DFT results

Compound  Space group  Theory  Unit cell volume [Å³]  Number of formula units Z  Volume per atom [Å³]
Cr2W  Fmmm  BEEF-vdW  158.4  4  13.20